## In$_{2}$Ga$_{2}$ZnCuO$_{8}$ (space group Pm), uniaxial strain ∥ [010]: -2%
r2SCAN meta-GGA results
distance from O to its farthest first-shell neighbor: 2.217 Å
mean transverse strain ε$_{trans}$: 0.763 %

## Ca$_{2}$RuO$_{4}$ (space group Cmce), at a pressure of 12 GPa
r2SCAN meta-GGA results
distance from O to its farthest first-shell neighbor: 2.214 Å
relative volume change: -6.471 %